Crystal	Space group	System	Method	Remark	Result
gold bismuth antimonide AuBi$_{2}$Sb	#166	(11-20)-oriented surface, 10.7 Å thin film	PBEsol	-	surface energy σ 0.5 J/m^2
intermetallic Ti$_{2}$WPd	#123	-	r2SCAN	-	Ti 3d PDOS per atom integrated over occupied states 2.8; mean energy of the filled titanium 3d states measured from the Fermi level -1.86 eV; W 5d PDOS per atom integrated over occupied states 5.3; mean energy of the filled tungsten 5d states measured from the Fermi level -1.72 eV; Pd 4d PDOS per atom integrated over occupied states 9.1; mean energy of the filled palladium 4d states measured from the Fermi level -4.20 eV
tantalum vanadium oxide TaV$_{2}$O$_{6}$	#38	-	r²SCAN+U	-	percent a-axis strain at 1% volumetric strain 0.23; relative change in lattice constant b (%) for a volume expansion of 1% 0.33; percent c-axis strain at 1% volumetric strain 0.44
Ag4ZrS4	I-42m	-	r2SCAN	-	bulk modulus K 47 GPa
intermetallic Y$_{4}$RhAl$_{3}$	#25	-	r2SCAN	metallic, and in good metals electrons carry most of the heat	Pugh's ductility index (B/G) 2.30; longitudinal wave speed c$_{L}$ 4.74 km s⁻¹; S-wave velocity V$_{S}$ 2.49 km s⁻¹; average elastic wave velocity v$_{m}$ 2.78 km s⁻¹; Debye temperature 287 K; minimum lattice thermal conductivity κ$_{min}$ 0.65 W/mK
RuTe$_{2}$(110) deposited on HfS$_{3}$(001)	-	-	r²SCAN+rVV10 with HSE06 band edges	-	valence band discontinuity ΔE$_{v}$ (positive if higher in the film) 0.98 eV; conduction band discontinuity ΔE$_{c}$ (positive if higher in the film) -0.25 eV
intermetallic Co$_{3}$Sn$_{7}$	#229	(100)-oriented surface, nonmagnetic calculation	r2SCAN	-	surface energy σ 0.5 J/m^2
bilayer MnCoTe$_{4}$	-	-	r²SCAN+rVV10	-	perpendicular interlayer spring constant per unit area (k$_{⊥}$) 88.1 GPa/nm; shear stiffness 15.7 GPa/nm; spacing between the closest atomic planes of the two layers 2.92 Å
potassium plutonium iodide K$_{3}$PuI$_{6}$	#14	-	r²SCAN+U	-	net magnetization 0.5 μB/atom
Sr2La2MgMnO8	Pmm2	-	r²SCAN+U	-	O 2p PDOS per atom integrated over occupied states 5.1; occupied O 2p band centre relative to the VBM -1.80 eV
La3CoAlS7	P63	-	r2SCAN	-	⟨q$_{Bader}$⟩(La) 1.96 e; ⟨q$_{Bader}$⟩(Co) 0.95 e; ⟨q$_{Bader}$⟩(Al) 2.35 e; ⟨q$_{Bader}$⟩(S) -1.31 e
barium bismuth oxide Ba$_{4}$Bi$_{2}$O	#11	-	HSE06 + spin-orbit coupling	-	undoped thermopower S at 300 K with relaxation time inversely proportional to the DOS -911 uV/K; undoped thermopower S at 600 K with relaxation time inversely proportional to the DOS -483 uV/K; undoped thermopower S at 900 K with relaxation time inversely proportional to the DOS -319 uV/K